Simulation summary

La2NiIr4Ge3 [P-4m2] by r2SCAN meta-GGA → worst-axis resistivity scaling figure of merit ρ0 × λ 137 ×10⁻¹⁶ Ω m²
orthorhombic sulfate of potash [#62] by RPBE (remark: the highest of several in any direction) → zone-centre longitudinal optic mode frequency 1116 1/cm
tetragonal CaNiPdAs2 [#119] by r2SCAN meta-GGA → calculated band gap 0.0 eV
SrTiO3(100)/ZnGa2Se4(100) by r²SCAN+rVV10 with HSE06 band edges → valence-band offset (SrTiO3 minus ZnGa2Se4) 1.54 eV, conduction-band offset (SrTiO3 minus ZnGa2Se4) 2.44 eV
LiIrS2 [P-3m1] by HSE06 hybrid DFT → calculated band gap 2.2 eV
delta-Al3Ni2 [P-3m1], Sn substituting for Al (11-fold site), 1 in 18 by PET-MAD-S 1.6 (machine-learned potential) → substitution energy E_sub 0.8 eV
cubic Co3MnSe4 [#215], 600 K by r2SCAN meta-GGA → ω at 50% κph accumulation (100 nm grains) 49 1/cm, ω at 90% κph accumulation (100 nm grains) 124 1/cm
cubic BiRhSe [#198] by r2SCAN meta-GGA → principal EFG component Vzz at the Se site 2.64 ×10²¹ V/m², asymmetry parameter η of the Se EFG tensor 0.00
rhombohedral Ba2SrTeO6 [#148] by HSE06 hybrid DFT → calculated band gap 5.3 eV
tetragonal CaZnSi2N4 [#82], 600 K by r2SCAN meta-GGA → median mean free path of heat-carrying phonons 19 nm, median group velocity of heat-carrying phonons 4.7 km/s, median phonon lifetime (heat-carrying modes) 4.2 ps
orthorhombic Ag2SnTe3 [#36] by HSE06 hybrid DFT → calculated band gap 0.6 eV [expt.: Ag2SnTe3 (phase not stated): band gap = 0.08 eV (thermal gap, transport)]
A15 Nb3Au, Ir_Nb center, substituted fraction x = 1/24 by r²SCAN+SOC → D(E) averaged from about 0.4 eV below to about 0.4 eV above EF 1.049 states/eV per atom
RbPbBr2Cl [I4/mcm] by r²SCAN+rVV10 → energy above the ground-state hull 54 meV per atom, atomization energy per atom 3.17 eV atom⁻¹, density 4.37 g/cm³, heat of formation with spin-orbit effects included -1.466 eV atom⁻¹
Lu3SeS2 [P-3m1] by r²SCAN with the coupling to phonons → electronic heat capacity coefficient γel (r2SCAN functional) 11.96 mJ/(mol K²)
NaVBr4 [P-1] by r²SCAN+U+rVV10 → hole effective mass parallel to the layers 2.2 m₀, hole density-of-states effective mass 2.6 m₀, Nv at room temperature 1e+20 per cm³, splitting between the top valence band and the next same-spin band 0.27 eV, absolute energy difference between the majority- and minority-spin VBMs 0.40 eV
Ca2V2O7(001) deposited on BaB2Se6(001) by r²SCAN+rVV10 → ideal work of separation (W_sep) 0.394 J m⁻², shortest distance across the interface 2.71 angstrom, interface dipole -0.900 eV